Calculations on AuCu4Ag (F-43m, no. 216) with PET-OMat-S (machine-learned potential) yield a volume of 13.9 Å^3/atom.